| formula | space group | method | result |
|---|---|---|---|
| H10B2N2 (hydrazine bisborane) | Pc | r2SCAN+rVV10 | electrons per atom (filled shells, N 2p) 4.2; band centre from the valence band top (filled shells, N 2p) -5.63 eV; electrons per atom (filled shells, H 1s) 0.7; band centre from the valence band top (filled shells, H 1s) -3.30 eV; electrons per atom (filled shells, B 2p) 2.3; band centre from the valence band top (filled shells, B 2p) -1.63 eV |
| RuCo2WP4 | P-6m2 | r2SCAN | electrons per atom (filled shells, P 3p) 3.5; band centre from the Fermi level (filled shells, P 3p) -5.27 eV |